Simulation summary

Formula & Space group & Theory & Remark & net magnetic moment μ [μB/atom] \\
\hline
Na$_{5}$Tm$_{4}$Si$_{4}$O$_{16}$F & I$\bar{4}$ & r²SCAN+rVV10 & 4f moments left out & 0.0 \\
URuSn$_{5}$ & P4/mmm & HSEsol & - & 0.3 \\
Ti3Pd2Zn & P4mm & r²SCAN+D3(BJ) & - & 0.1 \\
Fe3Si4O12 & P-1 & r²SCAN+U & - & 0.0 \\
CrPO$_{4}$·H$_{2}$O & C2/c & r²SCAN+U & - & 0.3 \\
hafnium titanate & P2$_{1}$2$_{1}$2 & hybrid DFT (HSE06) & - & 0.0 \\
SrGeO2 & P21 & DFT (r2SCAN) & - & 0.0 \\
MAX-phase Ti$_{2}$GaN & - & DFT (r2SCAN) & - & 0.0 \\
Hf$_{4}$MnNiP$_{2}$ & Pm & DFT (r2SCAN) & - & 0.0 \\
Cs2FeH4 & I4/mmm & r²SCAN+rVV10 & - & 0.3 \\
CoSnBiSb & Pm & DFT-PBEsol & - & 0.3 \\
GdCOB & Cm & r²SCANh & in its own antiferromagnetic order & 0.0 \\